First-principles data

At the HSE06 level, Ge on Si's site next to Si on N's site in beta-Si3N4 in P63/m (remark: some electrons of Ge_Si–Si_N(-3) may be the host's own; Ge_Si–Si_N can rearrange into a lower defect) shows a metastable trap level E_t − E_v (2-/3-) of 5.11 eV and a metastable trap depth E_c − E_t (2-/3-) of 0.66 eV.

At the r2SCAN level, Ti incorporated on the Hf sublattice neighboring C incorporated on the O sublattice in monoclinic HfO2 shows a metastable trap level E_t − E_v (5+/4+) of 0.60 eV, a metastable trap level E_t − E_v (4+/3+) of 1.65 eV, a metastable trap level E_t − E_v (3+/2+) of 1.46 eV, a metastable trap level E_t − E_v (2+/+) of 2.30 eV, a metastable trap level E_t − E_v (+/0) of 2.54 eV and a metastable trap level E_t − E_v (0/-) of 2.26 eV.

According to HSE06, a H interstitial defect neighboring a vacant Al site in theta-Al2O3 (remark: v_Al–H_i(-4) may not be converged) has a metastable trap level E_t − E_v (3-/4-) of 4.34 eV and a metastable trap depth E_c − E_t (3-/4-) of 2.23 eV.

At the HSE06 level, F on O's site next to a vacancy of Hf in HfZrO4 in Pc (an ordered alloy) (remark: F_O–v_Hf can rearrange into a lower defect) shows a metastable trap level E_t − E_v (-/2-) of 1.98 eV, a metastable trap depth E_c − E_t (-/2-) of 3.60 eV, a metastable trap level E_t − E_v (2-/3-) of 1.39 eV and a metastable trap depth E_c − E_t (2-/3-) of 4.20 eV.

At the HSE06 level, Zr incorporated on the La sublattice neighboring N incorporated on the O sublattice in A-La2O3 (remark: the host may rearrange around N_O–Zr_La(+5); N_O–Zr_La(+5) may not be converged) shows a metastable trap level E_t − E_v (5+/4+) of 1.66 eV and a metastable trap depth E_c − E_t (5+/4+) of 3.65 eV.

At the HSE06 level, Al on Si's site next to interstitial H in alpha-quartz SiO2 in P3221 (remark: Al_Si–H_i(-2) is lower with its parts further apart) shows a metastable trap level E_t − E_v (-/2-) of 5.83 eV and a metastable trap depth E_c − E_t (-/2-) of 1.96 eV.

At the r2SCAN level, a vacant O site neighboring Ge incorporated on the Zr sublattice in monoclinic ZrO2 shows a metastable trap level E_t − E_v (2+/+) of 2.69 eV and a metastable trap level E_t − E_v (+/0) of 1.97 eV.

At the HSE06 level, a vacant P site neighboring Si incorporated on the Ga sublattice in zinc-blende GaP in F-43m, no. 216 (remark: Si_Ga–v_P can rearrange into a lower defect) shows a metastable trap level E_t − E_v (2+/+) of 0.92 eV, a metastable trap depth E_c − E_t (2+/+) of 1.32 eV, a metastable trap level E_t − E_v (+/0) of 0.75 eV and a metastable trap depth E_c − E_t (+/0) of 1.49 eV.